formula; symmetry; system; method; result
ordered In0.5Al0.5P0.5As0.5; P3m1; -; PBEsol on HSE06 bands with spin–orbit coupling; "directionally averaged electron mobility at room temperature 1529 cm²/(V s); basal-plane electron mobility at room temperature 1613 cm²/(V s); μ_e,∥c (300 K) 1361 cm²/(V s); electron mobility parallel to the applied stress at room temperature 1613 cm²/(V s); μ_n (⊥ stress, avg., 300 K) 1487 cm²/(V s); directionally averaged hole mobility at room temperature 188.6 cm²/(V s)"
Np2MnN3; Immm; -; r²SCAN; "number of electrons in occupied 3d states per Mn atom 5.3; mean energy of the filled manganese 3d states measured from the Fermi level -3.05 eV; number of electrons in occupied 6d states per Np atom 1.8; mean energy of the filled neptunium 6d states measured from the Fermi level -3.66 eV; number of electrons in occupied 5f states per Np atom 3.9; mean energy of the filled neptunium 5f states measured from the Fermi level -1.03 eV"
AgCrGe2; Pmm2; -; r²SCAN; atomic volume 19.2 Å^3/atom
ordered Sr0.5Ca0.5HgSn; P3m1; -; r²SCAN; lowest zone-center optical phonon frequency (negative if imaginary) 51.02 cm-1
Na2FeIO6; P21/c; -; r2SCAN shifted to the HSE06 gap; "lowest photon energy with direct absorption coefficient α_dir ≥ 1 μm⁻¹ 3.36 eV; calculated blueshift of the absorption onset from the bandgap 0.38 eV; lowest photon energy with direct absorption coefficient α_dir ≥ 10 μm⁻¹ 3.61 eV; coefficient of direct absorption for 589 nm light 0.00 per μm; theoretical maximum power conversion efficiency of a 0.5 μm thick solar cell from direct absorption 1.8 %"
CoLi2GeO4; Pc; -; r2SCAN+U shifted to the HSE06 gap; "n(589 nm) nearly ⊥ ab 1.77; 589 nm refractive index along an indicatrix axis inclined at 6° to a 1.79; refractive index for 589 nm light polarised parallel to the b-axis 1.79"
Pd2B; Pnnm; (100) facet, top layer a half layer of B, then 2 Pd; r²SCAN; vacuum work function 5.23 eV
Ru2ReN10H30Cl10; C2/m; -; r2SCAN+rVV10; "energy above the convex hull 36 meV/atom; atomization energy per atom 3.51 eV/atom; density ρ 2.63 g/cc; formation energy per atom including spin-orbit coupling -0.630 eV/atom"